Sc4Bi2AsTe [Cmmm] by HSE06 -> longitudinal acoustic velocity (polycrystalline average) 4.408 km/s, v_t (polycrystal) 2.549 km/s, Debye temperature Θ_D from the average sound velocity 288.8 K